Computed values

Within DFT-r2SCAN, Cs16Rb8La8H4OF42 (P1) is found to have a unit cell volume (Z = 1) of 1928 Å³.
Within PET-MAD-S 1.6 (machine-learned potential), InGa2AlSbAs3 (Amm2, no. 38) is found to have a unit cell volume of 410.9 Å³, a number of formula units Z of 2 and a volume per atom of 25.68 Å³.